Crystal	Theory	Remark	Effective work function (EWF) [eV]
largely disordered PbPt/a-HfO2 interface, with 4.5 O/nm² at the interface	r2SCAN	a learned potential made the glass; this method failed its lab check	5.373
Lu/a-ZrO2 interface	r2SCAN	a learned potential made the glass; this method failed a lab check: effective work function on HfO₂	3.628
crystalline MoNi/a-HfSiO4 interface	r2SCAN	a learned potential made the glass; this method failed its lab check	4.582
crystalline HfMoN2/a-Al2O3 interface, with 7 O/nm² at the interface	r2SCAN	a learned potential made the glass; this method failed its lab check	5.661